Calculated properties

| formula | space group | method | remark | result |
|---|---|---|---|---|
| Ti₃RhCo₄Ir₄ | P2/m, #10 | HSE06 hybrid DFT | doubtful: the cell isn't fully relaxed | unit cell volume 164.3 Å³; number of atoms in the cell 12; volume per atom 13.69 Å³ |
| TiMo₅ | Cmmm, #65 | DFT (PBEsol) | - | unit cell volume (Z = 2) 183.2 Å³ |
| Ba₂NiGe | Cm, #8 | HSEsol | - | unit cell volume 282.4 Å³; number of formula units Z 2; volume per atom 35.31 Å³ |
| Sc₂ZrCo₃ | P4/mmm, #123 | r2SCAN meta-GGA | - | unit cell volume 95.31 Å³; number of formula units Z 1 |
| Nb₅Mo₃ | P4/mmm, #123 | HSE12s | - | unit cell volume 134.0 Å³; number of atoms in the cell 8 |
| cubic perovskite PbTiO₃ | - | DFT (PBE) | - | unit cell volume 62.28 Å³; number of atoms in the cell 5 |
| Cr4B6O15 | P21 | r²SCAN+U | - | unit cell volume (Z = 2) 530.0 Å³; volume per atom 10.60 Å³ |
| NaGaCl₄ | P2₁2₁2₁, #19 | r²SCAN+rVV10 | - | unit cell volume (24 atoms) 596.2 Å³; volume per atom 24.84 Å³ |